Simulation summary

| Compound | Space group | Functional | Result |
|---|---|---|---|
| wurtzite CuI | - | GFN1-xTB (tight binding) | volume of the unit cell (4 atoms) 118.9 Å³; volume per atom 29.72 Å³ |
| RbAlTe2 | C2/c | r2SCAN | volume of the unit cell 630.2 Å³; number of formula units Z 4 |